compound, space group, observed, method, remark, result
tetragonal Mg2Rb3Br2Cl5, #139, -, r2SCAN+rVV10, -, E_hull 0.0 meV/atom; atomisation energy per atom 3.51 eV/atom; ρ 3.21 g/cm³
alpha-thorium diphosphate, -, "density = 4.06 g/cm³ (α, cubic, powder)", r2SCAN meta-GGA, -, E_hull 19 meV/atom; atomisation energy per atom 6.23 eV/atom; ρ 3.72 g/cm³; formation energy with SOC -2.967 eV/atom
C8H7N5O2, P-1, -, r2SCAN+rVV10, -, E_hull 408 meV/atom; atomisation energy per atom 4.88 eV/atom; ρ 1.56 g/cm³
hexagonal trisodium phosphide, -, "density = 1.74 g/cm³ (hexagonal, calculated density)", r2SCAN meta-GGA, -, E_hull 0.0 meV/atom; atomisation energy per atom 2.12 eV/atom; ρ 1.80 g/cm³
monoclinic C8H3ClN4S4, #14, -, r2SCAN+rVV10, -, E_hull 458 meV/atom; atomisation energy per atom 4.79 eV/atom; ρ 1.93 g/cm³
BaSiH6, R-3m, -, r2SCAN meta-GGA, -, E_hull 18 meV/atom; atomisation energy per atom 2.89 eV/atom; ρ 3.19 g/cm³
trigonal Tl3YB2O6, #164, -, r2SCAN meta-GGA, -, E_hull 43 meV/atom; atomisation energy per atom 5.53 eV/atom; ρ 7.14 g/cm³; formation energy with SOC -2.171 eV/atom
cryolite-type TiNa3F6, -, -, r2SCAN+U, -, E_hull 0.0 meV/atom; ρ 3.04 g/cm³
orthorhombic Sm2Te2S, #63, -, r2SCAN+rVV10, 4f levels left out, E_hull 10 meV/atom; ρ 6.58 g/cm³; formation energy with SOC -1.933 eV/atom
SrLaGaO4, I4mm, "SrLaGaO4 (K2NiF4 type, I4/mmm): density = 6.388 g/cm³", r2SCAN meta-GGA, -, E_hull 0.0 meV/atom; atomisation energy per atom 5.84 eV/atom; ρ 6.42 g/cm³
monoclinic HgFr2I2Cl2, #11, -, r2SCAN+rVV10, -, E_hull 0.0 meV/atom; ρ 5.49 g/cm³; formation energy with SOC -1.449 eV/atom
rhombohedral Zn2TlCsCl8, #148, -, r2SCAN+rVV10, -, E_hull 26 meV/atom; atomisation energy per atom 2.85 eV/atom; ρ 3.92 g/cm³; formation energy with SOC -1.423 eV/atom
triclinic iron(III) vanadate, #2, density = 3650 kg/m³, r2SCAN+U, -, E_hull 0.0 meV/atom; ρ 3.64 g/cm³
C8H2Br4S2, C2/c, -, r2SCAN+rVV10, -, E_hull 274 meV/atom; atomisation energy per atom 4.71 eV/atom; ρ 2.89 g/cm³
orthorhombic UTlLiTe3, #63, -, r2SCAN+rVV10, -, E_hull 32 meV/atom; atomisation energy per atom 3.79 eV/atom; ρ 7.19 g/cm³; formation energy with SOC -0.848 eV/atom
RaPaO3, Pnma, -, r2SCAN meta-GGA, -, E_hull 0.0 meV/atom; atomisation energy per atom 6.72 eV/atom; ρ 9.21 g/cm³; formation energy with SOC -3.442 eV/atom